Q: What does r²SCAN give for Ti2Fe2RuIrAl2 [P-4m2]?
A: The unsigned quadrupole coupling constant (QCC) of Ru is 32.9 MHz, the highest nuclear quadrupole resonance frequency of ruthenium is 9.78 MHz, the V_zz at the Al nucleus is -0.23 ×10²¹ V/m², the unsigned quadrupole coupling constant (QCC) of Al is 0.818 MHz and the highest nuclear quadrupole resonance frequency of aluminum is 0.243 MHz.

Q: What does r²SCAN give for KBiP4O12 [P21]?
A: The unsigned quadrupole coupling constant (QCC) of Bi is 48.6 MHz and the highest nuclear quadrupole resonance frequency of bismuth is 7.86 MHz.

Task: estimate the r²SCAN result for In2ZrF11 [Ibam].
Answer: unsigned quadrupole coupling constant (QCC) of Zr 29.7 MHz and highest nuclear quadrupole resonance frequency of zirconium 8.37 MHz

Q: What does r²SCAN give for TaIr2Zn [Pmmm]?
A: The unsigned quadrupole coupling constant (QCC) of Zn is 5.73 MHz and the highest nuclear quadrupole resonance frequency of zinc is 1.71 MHz.